DFT results

Gd$_2$Co$_2$Zn [Immm, No. 71]; r2SCAN meta-GGA; energy of formation -0.1 eV/atom